Simulation summary

MgO5Ti2 (Cmc2_1, #36) by DFT (r2SCAN) -> average phonon frequency of the Mg atoms 341 1/cm, average phonon frequency of the Ti atoms 311 1/cm, average phonon frequency of the O atoms 443 1/cm
Fe3Co (Cmmm) by DFT (r2SCAN) -> V/N 11.5 Å³/atom